DFT results

| Compound | Space group | Method | Total spin moment [μB/formula unit] |
|---|---|---|---|
| YCuTe2 | P3m1 | r²SCAN | 0.00 |